DFT results

Task: estimate the r²SCAN shifted to the HSE06 gap result for GaO (Imm2, no. 44).
Answer: photon energy hν at the 1 per micron onset of direct absorption 2.86 eV, calculated excess of the optical onset over the energy gap 0.05 eV, photon energy hν at the 10 per micron onset of direct absorption 4.62 eV, 589 nm absorption coefficient due to k-conserving transitions 0.00 per μm and maximum theoretical PV efficiency for a 0.5-micrometer-thick absorber (direct absorption only) 5.9 %

Task: estimate the SevenNet-0 (machine-learned potential) result for Au2B (P6_3/mmc, no. 194) (remark: doubtful: it relaxed to a cell whose proportions differ from the given one's by over 8%).
Answer: minimum optical phonon frequency ω_min at the Γ point (imaginary modes negative) 37.00 cm^-1

Q: What does r²SCAN give for ordered ScTe0.5S0.5 (P6_3/mmc, no. 194)?
A: The width of the spectral range with hyperbolic behavior is 0.00 eV, the CIE 1976 a,b chroma is 17, the color coordinate L* is 72, the a* (CIE 1976 L*a*b*) is -1, the yellowness (b*) is 17 and the lowest plasma energy Ep over electric-field directions is 1.50 eV.

Q: What does HSE06 give for Pt2Ni2Zr2HfAs4 (Pm, no. 6)?
A: The calculated Eg^SOC is 0.00 eV.

Task: estimate the HSE06 result for ordered Sn0.5Ge0.5Te(10-14) surface (R-3m, no. 166) (top layer SnGeTe2, then SnGeTe2, from the bulk band edges).
Answer: valence band maximum below the vacuum level 4.1 eV

Q: What does HSE06 give for SnY (P2_1/m, no. 11)?
A: The atomic volume is 27 Å^3/atom.

Q: What does HSE06 give for oxygen on the fluorine site (OF) in Mo4La3O16F (P-1, no. 2) (remark: further charges may be stable)?
A: The (1+/1−) level relative to the valence band maximum is 1.98 eV and the (1+/1−) level's depth below the conduction band minimum is 3.11 eV.

Q: What does r²SCAN give for InAuSTe (Cc, no. 9)?
A: The heat of formation is -0.4 eV atom⁻¹.

Task: estimate the r²SCAN result for Ag2AcLaGe2 (P-3m1, no. 164).
Answer: shortest Ag–Ge bond length 2.64 Å, shortest La–Ag bond length 3.31 Å and shortest Ac–Ge bond length 3.42 Å

Task: estimate the r²SCAN result for V6Cr2Ga (C2/m).
Answer: C11 211 GPa, C12 103 GPa, C13 73.9 GPa, C22 218 GPa, C23 70.0 GPa and C33 186 GPa

Task: estimate the r²SCAN result for β-Al3Y (R-3m, no. 166).
Answer: ρ(300 K) 19 μΩ cm

Task: estimate the RPBE result for CrCl3 (C2/m).
Answer: spin contribution to the Cr magnetic moment 2.72 Bohr magnetons
In experiments on CrCl3 (hexagonal), the ordered moment is 2.7 μB (for Cr, neutron diffraction).

Q: What does HSE06 + spin-orbit coupling give for electrons in rock-salt LaN (Fm-3m, no. 225)?
A: The maximum PF/τ at 300 K is 9.2 ×10¹⁰ W/(m K² s), the maximum PF/τ at 600 K is 25 ×10¹⁰ W/(m K² s) and the maximum PF/τ at 900 K is 45 ×10¹⁰ W/(m K² s).

Task: estimate the r²SCAN result for Sc2TaRu5Si2 (P4/mbm).
Answer: main component Vzz of the EFG tensor at Sc -2.29 ×10²¹ V/m², asymmetry parameter of the electric field gradient at Sc 0.59, magnitude of the Sc quadrupole coupling constant 12.2 MHz, frequency of the uppermost Sc NQR line 2.51 MHz, main component Vzz of the EFG tensor at Ta -3.46 ×10²¹ V/m² and asymmetry parameter of the electric field gradient at Ta 0.00

Task: estimate the r²SCAN result for Hg2Sb2O7 (Fd-3m).
Answer: static dielectric constant ε0 14

Task: estimate the r²SCAN+rVV10 result for Rb2NaGaCl6 (P-3m1).
Answer: mh (∥ ab) 1.9 m_e and hole effective mass along c 9.5 m_e